Simulation summary

| crystal | symmetry | functional | high-frequency relative permittivity |
|---|---|---|---|
| PdGeO3 | Pmma | r2SCAN meta-GGA | 4.71 |
| Zn2TeO3Cl2 | #14 | r2SCAN meta-GGA | 3.30 |